Simulation summary

[LDA] HOF (P2_12_12_1, orthorhombic), at 3 gigapascals: calculated minimum direct energy gap = 3.321 eV
[r2SCAN] SrMg4In (Pmma, orthorhombic): DOS at EF = 0.32 per eV per atom
[PET-OMat-S (machine-learned potential)] YScB4 (P6/mmm, hexagonal), Hf atom occupying an Y lattice site, 1-in-9 replacement: substitution energy = -1.11 eV
[r2SCAN] Sc3PdGe3 (C2/m): electric field gradient (EFG) Vzz at palladium nuclei = 4.54 ×10²¹ V/m², Pd quadrupolar asymmetry parameter ηQ = 0.32, absolute value of the nuclear quadrupole coupling constant of palladium = 72.4 MHz, frequency of the uppermost Pd NQR line = 21.3 MHz
[r2SCAN] CaWSbO6 (C2/c, monoclinic), 121Sb Mössbauer spectrum: isomer shift (IS) at the Sb site relative to InSb = 6.19 mm/s, quadrupolar coupling constant at the Sb nucleus = 3.81 mm/s, electric field gradient (EFG) Vzz at antimony nuclei = -8.69 ×10²¹ V/m², Sb quadrupolar asymmetry parameter ηQ = 0.60
[N12] BeZnSi2Bi4 (I-4, tetragonal) (remark: without LO-TO splitting): maximum zone-center phonon frequency (no LO-TO splitting) = 408 cm^-1
[r2SCAN] Ta2Ge (I4/mcm, tetragonal): mean atomic volume = 16.7 Å^3/atom
[PBEsol] ZrPd6In (P4/mmm, tetragonal): K0 = 182 GPa
[G0W0 from r2SCAN, with spin-orbit coupling where it matters, averaged at 300 K, over all directions] Zn5SeS4 (I-4): average electron effective mass me* from G0W0 = 0.188 m_e
[r2SCAN] CaYAl (P6_3/mmc, hexagonal): number of 4d electrons per yttrium atom in filled states = 2.2, Y 4d-band center vs. EF (occupied states) = -1.33 eV, number of 3p electrons per aluminum atom in filled states = 3.0, Al 3p-band center vs. EF (occupied states) = -1.34 eV
[r2SCAN with spin–orbit coupling] KMo3S3 (P6_3/m, hexagonal), holes in the valence band (remark: The undoped crystal's own electrons and holes change the coefficient by 10 μV/K or more up to 10²⁰ per cm³ at 300 K, up to 10²⁰ at 600 K and up to 10²⁰ at 900 K, and the second set's often at heavier doping and lower temperature too. Those values, of which some even have their sign reversed, hang on the overlap, and on giving electrons and holes the same relaxation time. r2SCAN can close a real gap. HSE06 gives these bands no gap): Seebeck coefficient α for a doping density of 1e+18/cm³ at 300 K = 0 μV K⁻¹, Seebeck coefficient α for a doping density of 1e+19/cm³ at 300 K = 5 μV K⁻¹
[HSE06 with spin–orbit coupling] monoclinic arsenic(III) telluride: undoped electrical conductivity over relaxation time along the third principal axis at 300 K = 3.4e-06 ×10¹⁸ per Ω m s, undoped electrical conductivity over relaxation time along the third principal axis at 600 K = 0.0083 ×10¹⁸ per Ω m s, undoped electrical conductivity over relaxation time along the third principal axis at 900 K = 0.15 ×10¹⁸ per Ω m s
[r2SCAN with spin–orbit coupling] Ba2LaAuO6 (Fm-3m, cubic), conduction electrons: Seebeck coefficient α for a doping density of 1e+18/cm³ at 900 K = -722 μV K⁻¹, Seebeck coefficient α for a doping density of 1e+19/cm³ at 900 K = -523 μV K⁻¹, Seebeck coefficient α for a doping density of 1e+20/cm³ at 900 K = -325 μV K⁻¹, Seebeck coefficient α for a doping density of 1e+21/cm³ at 900 K = -131 μV K⁻¹
[r2SCAN] LaTa2Ni9 (R-3m): real permittivity ε′ at 633 nm = -12, imaginary part of the dielectric constant at a wavelength of 633 nm = 30
[r2SCAN+rVV10 shifted to the HSE06 gap] Na3ErCl6 (P2_1/c, monoclinic): long-wavelength refractive index = 1.68, optical dielectric constant = 2.81, real refractive index (589 nm) = 1.70, optical birefringence (λ → ∞) = 0.007, birefringence (λ = 589 nm) = 0.007, Abbe value = 44
[the learned potential PET-MAD, at its own relaxed structure and not DFT's] Sc3Ag4Ge4 (Immm, orthorhombic): MLIP-relaxed volume = 18.56 Å^3/atom, MLIP formation energy (MLIP-relaxed structures) = -0.403 eV per atom, energy relative to competing phases from a machine-learning potential at its own optimized geometries = 94 meV per atom
[r2SCAN] V2WRh9 (P4/mmm, tetragonal): resistivity × MFP, worst axis = 10.8 ×10⁻¹⁶ Ω m²
[r2SCAN] Ag2MgTeS4 (Imma): average atomic basin volume of silver from Bader analysis = 18.1 Å3, average atomic basin volume of magnesium from Bader analysis = 5.8 Å3, average atomic basin volume of tellurium from Bader analysis = 20.0 Å3, average atomic basin volume of sulfur from Bader analysis = 24.0 Å3
[r2SCAN] Ca2Pd6Ge (P-3m1): Im ε_inter at ħω = 3 eV = 11, Im ε_inter at ħω = 5 eV = 5.2
[r2SCAN] Ti2Cu3 (I4/mmm, tetragonal) (remark: metallic, and in good metals electrons carry most of the heat): K/G = 2.64, longitudinal wave velocity = 5.64 km/s, shear sound velocity = 2.83 km/s, vm = 3.17 km/s, Debye temp. = 395 K, κ_min = 1.1 W m-1 K-1
[r2SCAN+rVV10] amorphous Ge14P9Te50S27 (remark: a learned potential made the glass): mass per unit volume = 4.459 g/cm^3, modulus of elasticity = 17.721 GPa, mean coordination number = 2.423, mean bond length = 2.488 Å, formation energy per atom (E_form) = -0.023 eV per atom
[r2SCAN with spin–orbit coupling] ScCu4In (F-43m, cubic), holes in the valence band (remark: The undoped crystal's own electrons and holes change the coefficient by 10 μV/K or more up to 10²¹ per cm³ at 300 K, up to 10²¹ at 600 K and up to 10²¹ at 900 K, and the second set's often at heavier doping and lower temperature too. Those values hang on the overlap, and on giving electrons and holes the same relaxation time. r2SCAN can close a real gap. HSE06 gives these bands no gap): maximum PF/τ at 300 K = 14 ×10¹⁰ W/(m K² s), maximum PF/τ at 600 K = 48 ×10¹⁰ W/(m K² s), maximum PF/τ at 900 K = 73 ×10¹⁰ W/(m K² s)
[PBEsol+DMFT] (110) NiAl5 surface (P4/mmm, tetragonal), slab thickness = 3.9 Å: largest long-lived d-shell local moment in the paramagnetic state = 0.015 Bohr magnetons, instantaneous d-shell moment (maximum over sites) = 0.921 Bohr magnetons, quasiparticle mass enhancement 1/Z = 1.029
[r2SCAN+rVV10] KNa2CuBr4 (Cmcm, orthorhombic): mean Bader charge on potassium atoms = 0.85 e, mean Bader charge on sodium atoms = 0.87 e, mean Bader charge on copper atoms = 0.50 e, mean Bader charge on bromine atoms = -0.77 e
[r2SCAN] (10-10) Y2RhSi3 surface (P6_3/mmc, hexagonal), outermost layer half a layer of Y, subsurface Y: surface energy = 1.83 J m⁻²
[r2SCAN] MnPtO4 (I4_1md, tetragonal): mean atomic volume = 10.1 Å^3/atom
[DD-RSH-CAM] Na2LuMoO4(PO4) (Ibca, orthorhombic), Ho atom occupying a Na lattice site (remark: 4f levels left out): (2+/+) thermodynamic transition level above the valence band edge = 5.54 eV, (2+/+) thermodynamic transition level below the conduction band edge = 2.66 eV, (+/0) thermodynamic transition level above the valence band edge = 6.10 eV, donor ionization energy (+/0) = 2.09 eV
[r2SCAN with spin–orbit coupling] CaMg2Sb2 (P-3m1), holes (remark: The undoped crystal's own electrons and holes change the coefficient by 10 μV/K or more up to 10¹⁸ per cm³ at 900 K, and the second set's often at heavier doping and lower temperature too. Those values hang on the gap, and on giving electrons and holes the same relaxation time. r2SCAN usually makes a gap too narrow. HSE06 gives these bands a gap of 1.14 eV): Seebeck coefficient α for a doping density of 1e+18/cm³ at 300 K = 357 μV K⁻¹, Seebeck coefficient α for a doping density of 1e+19/cm³ at 300 K = 179 μV K⁻¹, Seebeck coefficient α for a doping density of 1e+20/cm³ at 300 K = 77 μV K⁻¹
[r2SCAN+rVV10] P4132 Ta3Al2C(100) on Fm-3m PbTe(100): closest atomic contact across the interface = 2.47 Å
[r2SCAN+U] MnSb4O12 (P1, triclinic): K/G = 1.51, longitudinal wave velocity = 6.24 km/s, shear sound velocity = 3.70 km/s, vm = 4.10 km/s, Debye temp. = 536 K, κ_min = 1.5 W m-1 K-1
[r2SCAN] Sc2Pd4Zn3 (C2/m, monoclinic): elastic stiffness C11 = 191 GPa, elastic stiffness C12 = 119 GPa, elastic stiffness C13 = 95.2 GPa, elastic stiffness C22 = 159 GPa, elastic stiffness C23 = 112 GPa, elastic stiffness C33 = 186 GPa
[r2SCAN+rVV10 with HSE06 band edges] Pnnm RuP2(101) on Fd-3m CoAl2O4(100): VBO (film relative to the substrate) = 1.33 eV, CBO (film relative to the substrate) = -2.71 eV